Computed values

compound  space group  system  theory  remark  result
BaBi$_{2}$Se$_{4}$  Cmcm, #63  -  r2SCAN+rVV10  -  DOS effective mass m$_{d}$* of the conduction band 0.27 m_0; effective density of states in the conduction band at 300 K 3.6e+18 per cm³; E$_{CB2}$ − E$_{CB1}$ 0.14 eV; effective mass (holes) 0.79 m_0; density-of-states mass m$_{d}$* for holes 1.3 m_0; 300 K effective density of valence-band states N$_{V}$ 3.9e+19 per cm³
PdAu$_{2}$F$_{6}$  P$\bar{1}$, #2  electron carriers  r2SCAN with spin–orbit coupling  The undoped crystal's own electrons and holes change the coefficient by 10 μV/K or more up to 10¹⁹ per cm³ at 600 K and up to 10²⁰ at 900 K, and the second set's often at heavier doping and lower temperature too. Those values hang on the gap, and on giving electrons and holes the same relaxation time. r2SCAN usually makes a gap too narrow. HSE06 gives these bands a gap of 1.90 eV  S at carrier concentration 1e+18 cm⁻³ and T = 600 K -420 uV/K; S at carrier concentration 1e+19 cm⁻³ and T = 600 K -465 uV/K; S at carrier concentration 1e+20 cm⁻³ and T = 600 K -344 uV/K; S at carrier concentration 1e+21 cm⁻³ and T = 600 K -153 uV/K
Ba$_{3}$Sc$_{2}$Bi$_{4}$  C2/m, #12  -  r2SCAN+rVV10  -  reflectance at 450 nm 33 %; reflectance at 550 nm 38 %; reflectance at 633 nm 36 %; reflectance at 650 nm 36 %
BaSb$_{3}$  C2/m, #12  holes  HSE06 with spin–orbit coupling  -  S at carrier concentration 1e+18 cm⁻³ and T = 300 K 6 uV/K; S at carrier concentration 1e+19 cm⁻³ and T = 300 K 6 uV/K; S at carrier concentration 1e+20 cm⁻³ and T = 300 K 7 uV/K; S at carrier concentration 1e+21 cm⁻³ and T = 300 K 7 uV/K
LiYOTe  P4/nmm, #129  -  r2SCAN shifted to the HSE06 gap  -  calculated absorption threshold measured from the band-gap energy 1.44 eV; lowest photon energy with direct absorption coefficient α$_{dir}$ ≥ 10 μm⁻¹ 3.94 eV; direct contribution to the absorption coefficient at 589 nm 0.00 per μm; photovoltaic efficiency limit of a 0.5 μm film from direct optical transitions 0.4 %
Na$_{3}$VOS$_{3}$  Cmc2$_{1}$, #36  300 K  r²SCAN  -  frequency ω at which the normalized cumulative κ$_{L}$ reaches 50% 38 cm⁻¹; frequency ω at which the normalized cumulative κ$_{L}$ reaches 90% 153 cm⁻¹
BeMg3Se2Te2  Pmm2  -  r2SCAN+D3(BJ)  -  lowest optical-branch frequency at the BZ center (negative for an imaginary mode) 41.85 cm⁻¹; average high-frequency dielectric constant 5.065; orientationally averaged refractive index in the long-wavelength limit 2.251
BaAlCu$_{2}$  R3m, #160  constrained to the BaMgCu$_{2}$ lattice  HSE  -  D(E) averaged from about 0.2 eV below to about 0.2 eV above E$_{F}$ 0.556 states/eV per atom; mean Fermi speed 5.564 10⁵ m/s
SrIr$_{4}$B$_{4}$  P4$_{2}$/n, #86  -  r²SCAN  -  mean Bader atomic volume of strontium 16.2 Å3; mean Bader atomic volume of iridium 17.8 Å3; mean Bader atomic volume of boron 7.5 Å3
C$_{12}$H$_{9}$CdN$_{3}$O$_{4}$  P$\bar{1}$, #2  -  r2SCAN+rVV10  -  compression modulus 18 GPa
Ti$_{3}$TaIr$_{2}$  P4/mmm, #123  -  r²SCAN  -  Ti 3d orbital occupancy per atom 2.8; band center ε_3d − E$_{F}$ of occupied Ti states -2.47 eV; Ta 5d orbital occupancy per atom 4.1; band center ε_5d − E$_{F}$ of occupied Ta states -1.83 eV; Ir 5d orbital occupancy per atom 8.0; band center ε_5d − E$_{F}$ of occupied Ir states -3.88 eV
cubic InCu4Ho(110) surface  #216  terminated by half a layer of Cu, with HoCu2In beneath  r²SCAN  -  direction-averaged surface stress (tensile positive) 1.4 N/m
LaHfGe$_{3}$  P6$_{3}$/mmc, #194  -  r²SCAN  -  average interband ε₂ between 800 and 2500 nm 29
Mg$_{2}$Al$_{2}$S$_{5}$  P$\bar{3}$m1, #164  point defect $\mathrm{N_{S}}$, 2d (1/3, 2/3, z) with z = 0.39, growth limit where the defect's ΔH$_{f}$ is lowest  r2SCAN+rVV10 with HSE06 band edges  further charges may be stable  defect formation energy at mid-gap 1.09 eV
Y$_{3}$Pd  Pnma, #62  -  r²SCAN  -  density 5.48 g cm⁻³
KAuF4  I4/mcm  -  r²SCAN  -  r2SCAN E$_{g}$ w/o SOC 2.94 eV
Nb$_{2}$RhGa$_{3}$  P6$_{3}$/mmc, #194  -  r²SCAN  -  worst-axis ρ$_{0λ}$ 23.0 ×10⁻¹⁶ Ω m²
NiPt$_{2}$Au  P4/mmm, #123  -  r²SCAN  -  worst-axis ρ$_{0λ}$ 10.5 ×10⁻¹⁶ Ω m²; spin polarization of the current 32 %
Sc$_{4}$BiSb$_{2}$  I$\bar{4}$2d, #122  -  r²SCAN  -  scandium electric field gradient (V$_{zz}$) 0.69 ×10²¹ V/m²; electric field gradient asymmetry η at the scandium nucleus 0.74; absolute value of eQV_zz/h at the scandium nucleus 3.67 MHz; max. NQR freq. (Sc) 0.740 MHz; bismuth electric field gradient (V$_{zz}$) 10.7 ×10²¹ V/m²; electric field gradient asymmetry η at the bismuth nucleus 0.00
CuAg$_{2}$  I4/mmm, #139  -  r²SCAN  -  elastic constant C$_{11}$ 147 GPa; elastic constant C$_{12}$ 88.8 GPa; elastic constant C$_{13}$ 109 GPa; elastic constant C$_{33}$ 129 GPa; elastic constant C$_{44}$ 53.5 GPa; elastic constant C$_{66}$ 36.7 GPa
Sr$_{6}$SnSiNF  F$\bar{4}$3m, #216  -  LDA  doubtful: it includes the strain energy of another functional's geometry  ΔE$_{f}$ -1.22 eV per atom
Sr2MgNbO6  Fm-3m  -  r²SCAN  -  mean net atomic charge of Sr from Bader analysis 1.64 e; mean net atomic charge of Mg from Bader analysis 1.76 e; mean net atomic charge of Nb from Bader analysis 2.85 e; mean net atomic charge of O from Bader analysis -1.32 e
SrCa2Pd7Pt2  R-3m  -  r²SCAN  -  absolute value of eQV_zz/h at the calcium nucleus 0.554 MHz; max. NQR freq. (Ca) 0.119 MHz
CoMn$_{5}$O$_{4}$  P4mm, #99  -  r²SCAN  -  density 5.87 g cm⁻³; energy above the lowest-energy combination of other phases 125 meV atom⁻¹; E$_{coh}$ 4.66 eV per atom; density of states at the Fermi energy 0.23 per eV per atom